Simulation summary

With r2SCAN meta-GGA, we obtain for GdY17Ga6O36 (Cm, #8) (remark: the magnetic order is undecided) a net magnetic moment μ of 0.1 μB/atom.